- Sc2MoC3 [Pbam, No. 55]: DFT-r2SCAN unscreened Drude ħω_p 2.67 eV, minimum unscreened plasma energy over polarizations 1.69 eV, position of the lowest plasmon resonance 19.98 eV, solar absorptivity of the opaque material 51 %, fraction of daylight transmitted by a 10-nm-thick film 35 %, bandwidth of hyperbolic dispersion 0.00 eV
- HfZrCo4B4 [P4/mmm, No. 123]: DFT-r2SCAN unscreened Drude ħω_p 5.74 eV, minimum unscreened plasma energy over polarizations 4.69 eV, position of the lowest plasmon resonance 19.94 eV, plasmonic figure of merit −ε′/ε″ at 633 nm 0.01, solar absorptivity of the opaque material 40 %, fraction of daylight transmitted by a 10-nm-thick film 22 %
- Sc2Pt2Ga3Sn [Cm, No. 8]: DFT-r2SCAN unscreened Drude ħω_p 3.62 eV, minimum unscreened plasma energy over polarizations 2.76 eV, position of the lowest plasmon resonance 14.88 eV, solar absorptivity of the opaque material 45 %, fraction of daylight transmitted by a 10-nm-thick film 21 %, bandwidth of hyperbolic dispersion 0.00 eV
- Sr2MgPt [Cmcm, No. 63]: DFT-r2SCAN unscreened Drude ħω_p 3.07 eV, minimum unscreened plasma energy over polarizations 2.96 eV, position of the lowest plasmon resonance 8.57 eV, plasmonic figure of merit −ε′/ε″ at 633 nm 0.73, solar absorptivity of the opaque material 41 %, fraction of daylight transmitted by a 10-nm-thick film 47 %
- Sc3Ni2PdSn3 [P-62m, No. 189]: DFT-r2SCAN unscreened Drude ħω_p 2.89 eV, minimum unscreened plasma energy over polarizations 0.97 eV, position of the lowest plasmon resonance 14.62 eV, solar absorptivity of the opaque material 45 %, fraction of daylight transmitted by a 10-nm-thick film 19 %, bandwidth of hyperbolic dispersion 0.32 eV
- InZrSe2 [C2/m, No. 12]: r2SCAN+rVV10 unscreened Drude ħω_p 3.95 eV, minimum unscreened plasma energy over polarizations 1.92 eV, position of the lowest plasmon resonance 17.23 eV, solar absorptivity of the opaque material 56 %, fraction of daylight transmitted by a 10-nm-thick film 38 %, bandwidth of hyperbolic dispersion 0.48 eV
- Ba2PtBiN [P4/mmm, No. 123]: r2SCAN+rVV10 unscreened Drude ħω_p 4.31 eV, minimum unscreened plasma energy over polarizations 0.93 eV, position of the lowest plasmon resonance 9.88 eV, solar absorptivity of the opaque material 54 %, bandwidth of hyperbolic dispersion 2.00 eV
- Zr4AlPN2 [P-6m2, No. 187]: DFT-r2SCAN unscreened Drude ħω_p 2.90 eV, minimum unscreened plasma energy over polarizations 2.68 eV, position of the lowest plasmon resonance 16.03 eV, solar absorptivity of the opaque material 44 %, fraction of daylight transmitted by a 10-nm-thick film 21 %, bandwidth of hyperbolic dispersion 0.00 eV
- PtCu4Si [C2/m, No. 12]: DFT-r2SCAN unscreened Drude ħω_p 6.30 eV, minimum unscreened plasma energy over polarizations 5.55 eV, position of the lowest plasmon resonance 17.45 eV, plasmonic figure of merit −ε′/ε″ at 633 nm 0.82, solar absorptivity of the opaque material 31 %, fraction of daylight transmitted by a 10-nm-thick film 36 %
- VMo8 [I4/mmm, No. 139]: DFT-r2SCAN unscreened Drude ħω_p 7.62 eV, minimum unscreened plasma energy over polarizations 7.49 eV, position of the lowest plasmon resonance 11.21 eV, plasmonic figure of merit −ε′/ε″ at 633 nm 0.03, solar absorptivity of the opaque material 34 %, fraction of daylight transmitted by a 10-nm-thick film 14 %
- Sr3Cu4Ag2 [C2/m]: DFT-r2SCAN unscreened Drude ħω_p 4.93 eV, minimum unscreened plasma energy over polarizations 4.02 eV, position of the lowest plasmon resonance 6.80 eV, plasmonic figure of merit −ε′/ε″ at 633 nm 0.55, solar absorptivity of the opaque material 38 %, fraction of daylight transmitted by a 10-nm-thick film 38 %
- La3N2Br [P63/mmc]: DFT-r2SCAN unscreened Drude ħω_p 2.87 eV, minimum unscreened plasma energy over polarizations 0.66 eV, position of the lowest plasmon resonance 11.00 eV, plasmonic figure of merit −ε′/ε″ at 633 nm 0.26, solar absorptivity of the opaque material 58 %, fraction of daylight transmitted by a 10-nm-thick film 82 %
- Nb5Zn [Cmmm, No. 65]: DFT-r2SCAN unscreened Drude ħω_p 5.06 eV, minimum unscreened plasma energy over polarizations 4.28 eV, position of the lowest plasmon resonance 19.63 eV, plasmonic figure of merit −ε′/ε″ at 633 nm 0.33, solar absorptivity of the opaque material 34 %, fraction of daylight transmitted by a 10-nm-thick film 17 %
- YNi2Si2 [I4/mmm, No. 139]: DFT-r2SCAN unscreened Drude ħω_p 5.11 eV, minimum unscreened plasma energy over polarizations 4.64 eV, position of the lowest plasmon resonance 16.80 eV, plasmonic figure of merit −ε′/ε″ at 633 nm 0.13, solar absorptivity of the opaque material 42 %, fraction of daylight transmitted by a 10-nm-thick film 43 %
- Zr6NiBi2 [P-62m, No. 189]: DFT-r2SCAN unscreened Drude ħω_p 3.02 eV, minimum unscreened plasma energy over polarizations 1.65 eV, position of the lowest plasmon resonance 16.72 eV, solar absorptivity of the opaque material 46 %, fraction of daylight transmitted by a 10-nm-thick film 25 %, bandwidth of hyperbolic dispersion 0.00 eV
- SrMg3Al2 [C2/m, No. 12]: DFT-r2SCAN unscreened Drude ħω_p 3.82 eV, minimum unscreened plasma energy over polarizations 2.87 eV, position of the lowest plasmon resonance 11.23 eV, plasmonic figure of merit −ε′/ε″ at 633 nm 0.23, solar absorptivity of the opaque material 35 %, fraction of daylight transmitted by a 10-nm-thick film 19 %
- Ta2NbRu3 [P4/mmm]: DFT-r2SCAN unscreened Drude ħω_p 4.20 eV, minimum unscreened plasma energy over polarizations 3.46 eV, position of the lowest plasmon resonance 15.72 eV, solar absorptivity of the opaque material 40 %, fraction of daylight transmitted by a 10-nm-thick film 17 %, bandwidth of hyperbolic dispersion 0.00 eV
- SrAuGe [P63/mmc, No. 194]: DFT-r2SCAN unscreened Drude ħω_p 4.53 eV, minimum unscreened plasma energy over polarizations 2.13 eV, position of the lowest plasmon resonance 3.18 eV, spectral width of the transmission window above the plasmon 0.00 eV, plasmonic figure of merit −ε′/ε″ at 633 nm 0.46, solar absorptivity of the opaque material 48 %
- SmPd2Ge [Pnma, No. 62]: DFT-r2SCAN unscreened Drude ħω_p 2.29 eV, minimum unscreened plasma energy over polarizations 1.75 eV, position of the lowest plasmon resonance 13.12 eV, solar absorptivity of the opaque material 46 %, fraction of daylight transmitted by a 10-nm-thick film 24 %, bandwidth of hyperbolic dispersion 0.00 eV
- Nb5AlSn2 [I4/mcm, No. 140]: DFT-r2SCAN unscreened Drude ħω_p 2.96 eV, minimum unscreened plasma energy over polarizations 2.54 eV, position of the lowest plasmon resonance 19.56 eV, solar absorptivity of the opaque material 42 %, fraction of daylight transmitted by a 10-nm-thick film 21 %, bandwidth of hyperbolic dispersion 0.00 eV
- La2PtP2 [P63/mmc, No. 194]: DFT-r2SCAN unscreened Drude ħω_p 2.00 eV, minimum unscreened plasma energy over polarizations 1.48 eV, position of the lowest plasmon resonance 14.81 eV, solar absorptivity of the opaque material 62 %, fraction of daylight transmitted by a 10-nm-thick film 38 %, bandwidth of hyperbolic dispersion 0.00 eV
- LaAg4In8 [I4/mmm]: DFT-r2SCAN unscreened Drude ħω_p 4.83 eV, minimum unscreened plasma energy over polarizations 4.56 eV, position of the lowest plasmon resonance 10.83 eV, plasmonic figure of merit −ε′/ε″ at 633 nm 0.70, solar absorptivity of the opaque material 25 %, fraction of daylight transmitted by a 10-nm-thick film 16 %
- Y3Rh5B2 [P4/mbm]: DFT-r2SCAN unscreened Drude ħω_p 4.15 eV, minimum unscreened plasma energy over polarizations 3.50 eV, position of the lowest plasmon resonance 12.07 eV, plasmonic figure of merit −ε′/ε″ at 633 nm 0.15, solar absorptivity of the opaque material 44 %, fraction of daylight transmitted by a 10-nm-thick film 32 %
- ScAu3 [I4/mmm]: DFT-r2SCAN unscreened Drude ħω_p 5.29 eV, minimum unscreened plasma energy over polarizations 4.60 eV, position of the lowest plasmon resonance 10.77 eV, plasmonic figure of merit −ε′/ε″ at 633 nm 0.20, solar absorptivity of the opaque material 41 %, fraction of daylight transmitted by a 10-nm-thick film 39 %
- Ag6InGa5 [C2/m]: DFT-r2SCAN unscreened Drude ħω_p 8.12 eV, minimum unscreened plasma energy over polarizations 7.12 eV, position of the lowest plasmon resonance 10.28 eV, plasmonic figure of merit −ε′/ε″ at 633 nm 1.5, solar absorptivity of the opaque material 18 %, fraction of daylight transmitted by a 10-nm-thick film 20 %
- UFe2Ge2 [I4/mmm, No. 139]: DFT-r2SCAN unscreened Drude ħω_p 3.70 eV, minimum unscreened plasma energy over polarizations 3.49 eV, position of the lowest plasmon resonance 16.55 eV, solar absorptivity of the opaque material 47 %, fraction of daylight transmitted by a 10-nm-thick film 30 %, bandwidth of hyperbolic dispersion 0.00 eV
- FeIrPt2 [Cmmm, No. 65]: DFT-r2SCAN unscreened Drude ħω_p 6.68 eV, minimum unscreened plasma energy over polarizations 6.13 eV, plasmonic figure of merit −ε′/ε″ at 633 nm 0.42, solar absorptivity of the opaque material 28 %, fraction of daylight transmitted by a 10-nm-thick film 14 %, bandwidth of hyperbolic dispersion 0.00 eV
- Ti6TaMo2 [C2/m, No. 12]: DFT-r2SCAN unscreened Drude ħω_p 3.62 eV, minimum unscreened plasma energy over polarizations 2.59 eV, position of the lowest plasmon resonance 14.45 eV, plasmonic figure of merit −ε′/ε″ at 633 nm 0.07, solar absorptivity of the opaque material 39 %, fraction of daylight transmitted by a 10-nm-thick film 22 %
- Sn [P63/mmc]: DFT-r2SCAN unscreened Drude ħω_p 9.98 eV, minimum unscreened plasma energy over polarizations 9.86 eV, position of the lowest plasmon resonance 13.38 eV, plasmonic figure of merit −ε′/ε″ at 633 nm 1.7, solar absorptivity of the opaque material 12 %, fraction of daylight transmitted by a 10-nm-thick film 9 %
- Ag3In [P63/mmc, No. 194]: DFT-r2SCAN unscreened Drude ħω_p 7.97 eV, minimum unscreened plasma energy over polarizations 7.71 eV, plasmonic figure of merit −ε′/ε″ at 633 nm 1.2, solar absorptivity of the opaque material 18 %, fraction of daylight transmitted by a 10-nm-thick film 34 %, bandwidth of hyperbolic dispersion 0.00 eV
- Sr2ScPt4Si3 [P-4m2, No. 115]: DFT-r2SCAN unscreened Drude ħω_p 3.66 eV, minimum unscreened plasma energy over polarizations 2.38 eV, position of the lowest plasmon resonance 14.77 eV, plasmonic figure of merit −ε′/ε″ at 633 nm 0.37, solar absorptivity of the opaque material 44 %, fraction of daylight transmitted by a 10-nm-thick film 44 %
- Mg2In3Sn2 [P-1, No. 2]: DFT-r2SCAN unscreened Drude ħω_p 7.25 eV, minimum unscreened plasma energy over polarizations 6.75 eV, position of the lowest plasmon resonance 11.95 eV, plasmonic figure of merit −ε′/ε″ at 633 nm 1.5, solar absorptivity of the opaque material 14 %, fraction of daylight transmitted by a 10-nm-thick film 12 %